DFT results

When orthorhombic BaPb2Te3 (Immm) is calculated with PET-OMat-S (machine-learned potential), the cell volume (12 atoms) is 462.2 Å³ and the volume per atom is 38.51 Å³.